## Lu6TeO12 (R-3)
HSE results
density: 9.181 g/cm³
mean distance to the nearest neighbour: 2.073 Å
lattice constant a: 9.665 Å
lattice constant c: 9.185 Å
mean distance from the Te site to its 6 nearest neighbours: 1.932 Å

## a-Ge12As6Sb13Se69 (at.%)
a learned potential results
density: 4.453 g/cm³
number density: 32.101 atoms/nm³

## Mg2SnSiAs4 (I-4, no. 82)
r²SCAN results
density: 4.04 g/cm³
energy above competing phases: 3 meV/atom
cohesive energy: 3.26 eV/atom

## La2PdAg2Bi4 (P4/nmm, no. 129)
r2SCAN+rVV10 results
density: 10.04 g/cm³
energy above competing phases: 17 meV/atom
cohesive energy: 3.94 eV/atom
states at Fermi level: 0.45 per eV per atom

## Ca6Al2O (Fm-3m, no. 225)
r²SCAN results
density: 2.148 g/cm³
mean distance to the nearest neighbour: 2.637 Å
lattice constant a: 9.865 Å
mean distance from the Al site to its 12 nearest neighbours: 3.489 Å

## Sr2Pt4Sn3Sb (P-4m2, no. 115)
r²SCAN results
density: 10.2 g/cm³

## Nb10Mo2Sb4H (P-4m2, no. 115)
r²SCAN results
density: 9.18 g/cm³
cohesive energy: 5.48 eV/atom
states at Fermi level: 0.426 per eV per atom

## a-Ge10Sb28Se52S10 (at.%)
r2SCAN+rVV10 results
remark: a learned potential made the glass
density: 4.69 g/cm³

## a-(Ta2O5)0.59(Nb2O5)0.41
r2SCAN+rVV10 results
remark: a learned potential made the glass
density: 6.004 g/cm³
Young's modulus: 74.779 GPa
mean coordination of the cations: 5.524
mean bond length: 1.949 Å
formation energy: -2.943 eV/atom

## a-Ge14Te30Se56 (at.%)
r2SCAN+rVV10 results
remark: a learned potential made the glass
density: 4.718 g/cm³
Young's modulus: 15.058 GPa
mean coordination: 2.353
mean bond length: 2.495 Å
formation energy: -0.033 eV/atom

## WRe3ON7H4 (Pm)
r2SCAN+rVV10 results
density: 9.83 g/cm³
energy above competing phases: 1 meV/atom
cohesive energy: 5.35 eV/atom

## CaLaFe3O7 (P2_1, no. 4)
r²SCAN results
density: 4.54 g/cm³
cohesive energy: 5.70 eV/atom

## Na2HgBrCl3 (Amm2, no. 38)
r²SCAN results
density: 3.943 g/cm³
mean distance to the nearest neighbour: 2.755 Å
lattice constant a: 3.968 Å
lattice constant b: 11.68 Å
lattice constant c: 7.866 Å
mean distance from Br to its 4 nearest neighbours: 2.917 Å

## HfTa2O7 (Pna2_1, no. 33)
r2SCAN+rVV10 results
density: 9.68 g/cm³
energy above competing phases: 64 meV/atom
cohesive energy: 7.62 eV/atom

## SmInS3 (Pmc2_1, no. 26)
r2SCAN+rVV10 results
density: 5.21 g/cm³
energy above competing phases: 22 meV/atom
observed: SmInS3 (orthorhombic, Pbam): density 5.04 g/cm³ (X-ray density)

## ditungsten trinitride (Cm, no. 8)
r²SCAN results
density: 12.52 g/cm³
energy above competing phases: -112 meV/atom
cohesive energy: 6.62 eV/atom
states at Fermi level: 0.02 per eV per atom